Calculated properties

[r2SCAN+U] NiMoO4·H2O [C2/c]: electron density of states mass = 3.9 m_e, effective density of conduction states at 300 K = 2e+20 per cm³, distance to the next conduction band of its spin = 0.41 eV, hole mass = 2.7 m_e, hole density of states mass = 4.3 m_e, effective density of valence states at 300 K = 2.2e+20 per cm³
[r2SCAN+rVV10] C12H14N2O [P21]: electron density of states mass = 6.3 m_e, effective density of conduction states at 300 K = 4e+20 per cm³, distance to the next conduction band = 0.00 eV, hole mass = 18 m_e, hole density of states mass = 12 m_e, effective density of valence states at 300 K = 1e+21 per cm³
[DFT-r2SCAN] KFeInH6 [P312]: electron density of states mass = 2.0 m_e, effective density of conduction states at 300 K = 7e+19 per cm³, distance to the next conduction band = 1.43 eV, hole mass = 12 m_e, hole density of states mass = 18 m_e, effective density of valence states at 300 K = 1.9e+21 per cm³
[DFT-r2SCAN] RaLa2F8 [C2/m]: electron density of states mass = 44 m_e, effective density of conduction states at 300 K = 7.3e+21 per cm³, distance to the next conduction band = 0.00 eV, hole mass = 2.6 m_e, hole density of states mass = 6.6 m_e, effective density of valence states at 300 K = 4.3e+20 per cm³
[r2SCAN+U+rVV10] NiN2H6Cl2 [C2/m]: electron density of states mass = 11 m_e, effective density of conduction states at 300 K = 8.8e+20 per cm³, distance to the next conduction band of its spin = 0.47 eV, hole mass = 5.2 m_e, hole density of states mass = 10 m_e, effective density of valence states at 300 K = 8e+20 per cm³
[r2SCAN+rVV10] CaI2 [P-3m1]: electron density of states mass = 2.3 m_e, effective density of conduction states at 300 K = 8.6e+19 per cm³, distance to the next conduction band = 1.61 eV, hole mass = 0.90 m_e, hole density of states mass = 1.2 m_e, effective density of valence states at 300 K = 3.2e+19 per cm³
[r2SCAN+rVV10] Ca2RbCsP2 [P4mm]: electron density of states mass = 0.34 m_e, effective density of conduction states at 300 K = 5e+18 per cm³, distance to the next conduction band = 0.02 eV, hole mass = 1.1 m_e, hole density of states mass = 1.3 m_e, effective density of valence states at 300 K = 3.9e+19 per cm³
[DFT-r2SCAN] wurtzite BeSe [P63mc]: electron density of states mass = 0.69 m_e, effective density of conduction states at 300 K = 1.5e+19 per cm³, distance to the next conduction band = 3.83 eV, hole mass = 0.81 m_e, hole density of states mass = 1.3 m_e, effective density of valence states at 300 K = 3.8e+19 per cm³